Within PBEsol, orthorhombic PbSeSnTe (No. 25) is found to have a unit cell volume (Z = 2) of 238.4 Å³.

MoTa2W3 (P4/mmm) was studied in EAM (force field), where its conventional cell volume equals 98.74 Å³ and its number of formula units Z equals 1.